Calculated properties

Task: estimate the r2SCAN+rVV10 result for CrP2N5 (P-1).
Answer: min(E_non-FM) − EFM -43 meV per magnetic atom